DFT results

r2SCAN with HSE06 band edges gives the Sn vacancy (VSn) in Ag3Sn2Ge3P6 in I-43m (under the most favorable growth conditions for the defect) (remark: further charges may be stable) an E_form (EF at midgap) of 0.80 eV.
DFT (r2SCAN) predicts that Ca2Pd6BAs in Pmmn has a Vzz(Ca) of 0.30 ×10²¹ V/m², an EFG asymmetry (Ca) of 0.28, an unsigned quadrupole coupling constant (QCC) of Ca of 0.297 MHz, a max. NQR freq. (Ca) of 0.063 MHz, a Vzz(B) of 0.28 ×10²¹ V/m² and an EFG asymmetry (B) of 0.17.
r2SCAN+SOC predicts that Cd substituting for In (CdIn) in HgInCl in I4/mmm (on 1 of 10 sublattice sites) has an average DOS within approximately ±0.4 eV of the Fermi level of 0.124 states/eV per atom.
DFT (r2SCAN) gives AuSi2 in Pbca a unit cell dimension a of 6.186 Å, a cell length b of 6.229 Å, a unit cell dimension c of 10.87 Å, a density of 8.025 g/cm3, a nearest-neighbor distance averaged over all atoms of 2.391 Å and a minimum first-shell distance around Au of 2.475 Å.